Simulation summary

compound & symmetry & system & method & result \\
\hline
V3WFe2 & P4/mmm & on the lattice of Ta3WFe2 & PBEsol+DMFT & coefficient of the T-linear term in the electronic heat capacity 42.108 mJ/(mol K²) \\
Ac2Bi4LaTh & P2/m, monoclinic & - & r2SCAN+rVV10 & hull distance 0.0 meV/atom; cohesive energy of the solid 4.72 eV per atom; total DOS at the Fermi energy 0.31 per eV per atom; bare electronic specific heat coefficient γ 5.84 mJ/(mol K²); mass per unit volume 9.21 g cm⁻³; spin-orbit-corrected formation energy per atom -1.154 eV per atom \\